Au2ZnGe [Fm-3m]
functional: MACE-MPA-0 (machine-learned potential)
unit cell volume: 282.8 Å³
number of formula units Z: 4

Li3Cl2At [Imm2]
functional: rev-vdW-DF2
volume of the conventional unit cell (Z = 2): 296.7 Å³

VMn2 [I4/mmm]
functional: DFT-PBE
unit-cell volume (Z = 2): 69.06 Å³

Ni5SiP [P4/mmm]
functional: DFT-r2SCAN
unit cell volume (7 atoms): 76.37 Å³

magnesium phosphide [Pn-3m]
functional: DFT-PBE
unit cell volume (Z = 2): 218.2 Å³
volume per atom: 21.82 Å³

CdMnS2 [R-3m]
functional: DFT-PBE
volume of the unit cell (hexagonal axes): 228.8 Å³
number of atoms in the cell: 12

AlGa3N4 [Cm]
functional: DFT-PBEsol
unit cell volume: 178.2 Å³
number of formula units Z: 2

ThCr2Si2-type LaNi2As2
functional: DFT-r2SCAN
cell volume (10 atoms): 173.3 Å³
volume per atom: 17.33 Å³

magnesium cyanamide [P63/mmc]
functional: DFT-r2SCAN
conventional cell volume (Z = 2): 86.84 Å³

In2AlNSb2 [P3m1]
functional: PBE+D4
volume of the conventional unit cell: 155.9 Å³
number of atoms in the cell: 6

Co3Ge [Fm-3m]
functional: DFT-r2SCAN
volume of the unit cell: 180.6 Å³
number of formula units Z: 4
volume per atom: 11.29 Å³

TaWC2 [R-3m]
functional: DFT-PBE
unit cell volume (hexagonal axes): 130.3 Å³
number of formula units Z: 3

CaLaSn [P63/mmc]
functional: DFT-r2SCAN
unit-cell volume (Z = 2): 187.5 Å³

TaRuRhZn [F-43m]
functional: DFT-r2SCAN
conventional cell volume: 231.4 Å³
number of formula units Z: 4
volume per atom: 14.46 Å³

Hg5Te4Se [I-4]
functional: r2SCAN+rVV10
unit cell volume: 670.4 Å³
number of formula units Z: 2

tetragonal sodium niobium oxide [P4/mbm]
functional: DFT-PBE
cell volume (10 atoms): 121.5 Å³

FeSi-type cobalt monosilicide
functional: GFN1-xTB (tight binding)
unit cell volume: 91.97 Å³
number of formula units Z: 4

WPd2 [Immm]
functional: HSEsol
unit-cell volume (Z = 2): 86.20 Å³

CaHg3F8 [Pm-3m]
functional: DFT-PBEsol
cell volume: 168.2 Å³
number of atoms in the cell: 12

Rb2CdFCl3 [Immm]
functional: DFT (LDA)
unit cell volume (Z = 2): 353.2 Å³

zinc hydroxyfluoride [Pnma]
functional: DFT-r2SCAN
volume of the conventional unit cell: 148.5 Å³
number of atoms in the cell: 16
volume per atom: 9.280 Å³

AuSbF2 [Cmcm]
functional: r2SCAN+rVV10
cell volume (16 atoms): 315.0 Å³

ordered Mg0.5Zn0.5Te [P-4m2]
functional: DFT-PBE
unit cell volume: 127.8 Å³
number of atoms in the cell: 4

Pb12Ti11TcO35F [P1]
functional: DFT-r2SCAN
cell volume V: 804.6 Å³
number of atoms in the cell: 60

Cs3RbPb4I12 [Pm]
functional: MACE-MPA-0 (machine-learned potential)
unit-cell volume: 961.7 Å³
number of atoms in the cell: 20

TiRh [P4/mmm]
functional: DFT-r2SCAN
volume of the unit cell: 29.44 Å³
number of atoms in the cell: 2

FeIr [C2/m]
functional: DFT-r2SCAN
unit cell volume (8 atoms): 106.5 Å³
volume per atom: 13.31 Å³

BOF [Pbca]
functional: DFT-r2SCAN
conventional cell volume: 229.4 Å³
number of formula units Z: 8

AgSbP2S6 [P-31c]
functional: r2SCAN+rVV10
conventional cell volume: 449.4 Å³
number of formula units Z: 2

LiYb2Pt2 [Immm]
functional: DFT-r2SCAN
cell volume V: 201.1 Å³
number of formula units Z: 2

Y7Ir2Se2 [Imm2]
functional: DFT-r2SCAN
volume of the conventional unit cell: 552.9 Å³
number of atoms in the cell: 22

LaPdAgAu [R3m]
functional: DFT-r2SCAN
unit-cell volume (hexagonal axes): 267.6 Å³
number of formula units Z: 3